Calculated properties

Ba₂Se₃ in Cmc2₁ | r²SCAN+rVV10 | unit cell volume (20 atoms) 653.0 Å³ | volume per atom 32.65 Å³
Cd₃Mg₃S₂Se₄ in P3m1 | DFT (PBEsol) | unit cell volume 311.7 Å³ | number of formula units Z 1
Li2ZnGeO4 in C2/m | rigid-ion Morse (force field) | unit cell volume 140.3 Å³ | number of atoms in the cell 16
Sr2ZrSnO6 in P4/m | DFT (PBEsol) | unit cell volume 135.5 Å³ | number of formula units Z 1
Mg3ZnS4 in I-42m | r²SCANh | unit cell volume 349.9 Å³ | number of atoms in the cell 16
Ni₃Au₂Bi in P6̄m2 | SevenNet-0 (machine-learned potential) | unit cell volume (6 atoms) 101.0 Å³ | volume per atom 16.84 Å³
Pd5Hg in C2/m | DFT-LDA | unit cell volume 535.7 Å³ | number of formula units Z 6
La₂Rh₄NiPdB₂ in I4/mmm | HISS | unit cell volume (20 atoms) 301.0 Å³
MgB2SiO6 in R-3 | DFT (PBEsol) | unit cell volume (hexagonal axes) 246.8 Å³ | number of atoms in the cell 30
LiTaO₃ in P1̄ | DFT (r2SCAN) | unit cell volume 122.6 Å³ | number of atoms in the cell 10 | volume per atom 12.26 Å³
ilmenite-type ZnSiO3 in R-3 | DFT (PBEsol) | unit cell volume (hexagonal axes) 271.6 Å³ | number of atoms in the cell 30
BaPt₅Si₃ in Cmcm | DFT (r2SCAN) | unit cell volume (36 atoms) 641.5 Å³ | volume per atom 17.82 Å³